Computed values

Nb3Mn7FeIn in P3m1
functional: r2SCAN
niobium 4d density of states at the Fermi energy per eV per niobium atom: 0.96
manganese 3d density of states at the Fermi energy per eV per manganese atom: 0.67
iron 3d density of states at the Fermi energy per eV per iron atom: 0.70
indium 5s density of states at the Fermi energy per eV per indium atom: 0.028
indium 5p density of states at the Fermi energy per eV per indium atom: 0.25

Ag₂HgSnSeS₃ (110) in Cm, No. 8, terminated by half a plane of Hg over Se, from the bulk band edges
functional: r²SCAN+rVV10
surface EA: 5.31 eV

Ca₂AgScTe₄ in P2/m, No. 10, mobile electrons
functional: HSE06 with spin–orbit coupling
maximum power factor per unit relaxation time (PF/τ) at room temperature: 8.1 ×10¹⁰ W/(m K² s)
maximum power factor per unit relaxation time (PF/τ) at 600 K: 17 ×10¹⁰ W/(m K² s)
maximum power factor per unit relaxation time (PF/τ) at 900 K: 25 ×10¹⁰ W/(m K² s)

K₂CuAuBr₆ in I4/mmm, No. 139
functional: r²SCAN with spin–orbit coupling
valence-band spin splitting: 0.00 meV
VB spin-splitting coefficient α: 0.00 eV Å
spin splitting of the conduction band: 0.00 meV
conduction-band spin-splitting constant α: 0.00 eV Å

SO₂ in Aea2, No. 41
functional: r²SCAN+rVV10
formation enthalpy: -1.07 eV/atom

tetragonal FeGa₃(001)/cubic Si(100)
functional: r²SCAN+rVV10 with HSE06 band edges
valence band lineup (FeGa₃ measured from Si): -0.174 eV
conduction band lineup (FeGa₃ measured from Si): -0.369 eV

Zn₃Mn₂O₇ in Cmc2₁, No. 36
functional: r²SCAN+U
incompressibility: 205 GPa

PrThCo4 in Pmmm, (001) surface
functional: r2SCAN
surface energy: 1.57 J m-2